When In5GaAs6 (Cm) is calculated with AM05, the unit cell volume is 669.1 Å³ and the number of formula units Z is 2.

We ran SOGGA on Zr2Si2CGe3 (Cmm2) and found that its unit cell volume (16 atoms) is 289.9 Å³.